triclinic MgGaAlTeSe3 in P1, conduction electrons by r2SCAN + SOC => thermoelectric power at 900 K and a carrier density of 1e+18 cm⁻³ -612 μV K⁻¹, thermoelectric power at 900 K and a carrier density of 1e+19 cm⁻³ -416 μV K⁻¹, thermoelectric power at 900 K and a carrier density of 1e+20 cm⁻³ -232 μV K⁻¹, thermoelectric power at 900 K and a carrier density of 1e+21 cm⁻³ -97 μV K⁻¹
CaLa2Se4 in P2/m, Bi substituting for Ca, 1 in 4 by HSE06 (remark: doubtful) => calculated largest gap near EF 2.030 eV, total magnetization of the cell 0.000 μB, highest spin magnetic moment among all atomic sites 0.004 μB
hexagonal ScZrSe3 in P-6c2 by r²SCAN => calculated band gap 0.0 eV
Mg2Co3Si in R-3m by r²SCAN => shear modulus G 77.0 GPa, tensile modulus 193 GPa, Poisson's ratio (μ) 0.25, volumetric mass density 5.30 g cm⁻³, B 129 GPa, universal anisotropy index (5G_V/GR + KV/KR − 6) 0.41
tetragonal PdPtCuAu in P4mm by r²SCAN => calculated band gap with SOC 0.00 eV
tetragonal ZrPd9Cu2 in P4/mmm by r²SCAN => ε2^inter(0.5 eV) 126, ε2^inter(0.75 eV) 68, ε2^inter(1 eV) 45, ε2^inter(1.25 eV) 35, ε2^inter(1.5 eV) 29, ε2^inter(2 eV) 20
orthorhombic Sr2SiSe4 in Ama2 by r2SCAN+rVV10 => C44 19.2 GPa, C55 18.4 GPa, C66 18.0 GPa
stibioclaudetite (SbAsO3) in P21/c by r2SCAN+rVV10 => per-atom electron population of the occupied As(4p) states 1.7, As 4p-band center vs. VBM (occupied states) -3.68 eV, per-atom electron population of the occupied O(2p) states 5.0, O 2p-band center vs. VBM (occupied states) -3.13 eV
Ba2SrO3 in Immm by TASK (remark: doubtful) => directionally averaged hole effective mass (harmonic mean) 0.992 m₀
tetragonal Fe2RuZnN in P4/mmm by r2SCAN + SOC => MAE/V 2.29 MJ/m³, magnetocrystalline anisotropy energy 0.41 meV per magnetic atom
trigonal Pd3P2S8 in P-3m1, pair of P_S and S_P antisite defects, charge: 0 by r2SCAN+rVV10 => swap energy ΔE_swap for two nearby atoms 3.04 eV
tetragonal KLiZnTe2 in I-4m2, Li_i[0] center, 25-atom cell, μi = μi(pure element) by PET-OMat-S (machine-learned potential) => formation enthalpy 0.3 eV
orthorhombic MnGeO in Pmn2_1 by r²SCAN => magnetic moment 0.0 μB per atom
tetragonal SrNiSn3 in I4mm by r²SCAN => ε2^inter(3 eV) 13, ε2^inter(5 eV) 6.3
Be2SnSiAs4 in I-4, Si vacancy, in the growth that favours it most by r2SCAN with HSE06 band edges (remark: further charges may be stable) => formation energy in the +2 charge state with the Fermi level at the valence band maximum 1.82 eV, formation energy in the +1 charge state with the Fermi level at the valence band maximum 1.58 eV, formation energy in the 0 charge state with the Fermi level at the valence band maximum 1.63 eV, formation energy in the -1 charge state with the Fermi level at the valence band maximum 3.79 eV, formation energy in the -2 charge state with the Fermi level at the valence band maximum 4.66 eV, formation energy in the -3 charge state with the Fermi level at the valence band maximum 5.93 eV
triclinic Sn8Si7C in P1, Vac_Sn[0] center (site 2 of 8), simulation box of 32 atoms by vdW-DF3-opt1 => electronic DOS in a window of about ±0.4 eV centered on the Fermi energy 0.255 states/eV per atom
C2/c SrGeO3(10-1)/C2/c Ta2O5(111) junction by r2SCAN+rVV10 => work of separation per unit area 1.20 J/m2, minimum atom–atom distance between film and substrate 1.90 angstrom, dipole potential step across the interface -0.77 eV
rhombohedral BaTiO3 in R3m, -1.6% strain applied along the [1-100] axis by HSE06+BSE => Eb^exc of the direct-exciton ground state 0.417 eV, refractive index n at 589 nm with electron-hole interaction 2.452 [experiment: unstrained BaTiO3 (cubic): refractive index 2.42 (single crystal, above 130 C)]
FeIr2 in Cm by r²SCAN => g(EF) 0.70 per eV per atom
Hf4GaGe in I422 by PBEsol + SOC => a-axis resistivity at 300 K 44 μΩ cm, c-axis resistivity at 300 K 22 μΩ cm
tetragonal Ti3Rh2Cu in P4/mmm by r²SCAN => ε2^inter(0.5 eV) 58, ε2^inter(0.75 eV) 62, ε2^inter(1 eV) 55, ε2^inter(1.25 eV) 32, ε2^inter(1.5 eV) 22, ε2^inter(2 eV) 13
Im-3m Ta(100)/P6_3/mcm Ti5Si3(10-10) junction by r2SCAN+rVV10 => work of separation per unit area 4.17 J/m2, minimum atom–atom distance between film and substrate 2.38 angstrom, contact potential difference Φ(Ta) − Φ(Ti5Si3) 0.0958 eV
RbSbO2 in C2/c by r²SCAN => electronic part of the relative permittivity (εel) 3.39, ε_ion 5.90, refractive index n 1.84, refractive index anisotropy (Δn) 0.262, normal-incidence reflectance below the band gap 0.088, electronic polarizability 8.93 Å³ per formula unit
orthorhombic La4Au3Ga in Pmm2 by r²SCAN => ratio of absorption cross-section to particle volume for a small sphere suspended in water at wavelengths of 400 to 700 nm 30 μm²/μm³, ratio of absorption cross-section to particle volume for a small sphere suspended in water at wavelengths of 700 to 1350 nm 5.8 μm²/μm³
tetragonal Cu2ScAlSe4 in I-42m by HSE06 => calculated band gap 2.3 eV
orthorhombic DyNiAl4 in Cmcm by r²SCAN => bare intraband plasma frequency ħω_p 4.36 eV, smallest principal value of unscreened ħω_p 2.94 eV, lowest plasmon frequency 15.83 eV, percentage of solar radiation absorbed by an opaque slab 39 %, visible transmittance T_vis at a film thickness of 10 nm 18 %, width of the hyperbolic frequency range 0.00 eV
rhombohedral Sn4S6SeTe in R3m by HSE06 => calculated lowest direct band-gap energy E_dir 1.087 eV
tetragonal LaPtGeSi2 in I4mm by r²SCAN => g(EF) 0.24 per eV per atom
Sr2PtAgSn2 in Pmc21 by r²SCAN => orbital-resolved DOS at EF for Sr 4d (eV⁻¹ per Sr atom) 0.44, orbital-resolved DOS at EF for Pt 5d (eV⁻¹ per Pt atom) 0.34, orbital-resolved DOS at EF for Ag 4d (eV⁻¹ per Ag atom) 0.060, orbital-resolved DOS at EF for Sn 5s (eV⁻¹ per Sn atom) 0.035, orbital-resolved DOS at EF for Sn 5p (eV⁻¹ per Sn atom) 0.66
KMoO3 in Pm-3m by r2SCAN, from the Fermi surface => ⟨ħω_p⟩ 5.11 eV
orthorhombic MgZnHg2STe3 in Amm2 by PET-MAD-S 1.6 (machine-learned potential) => incompressibility 41 GPa
Ni6In2BiSb in P-6m2, neutral C interstitial, 30-atom cell by HSE06 => electronic DOS in a window of about ±0.4 eV centered on the Fermi energy 0.381 states/eV per atom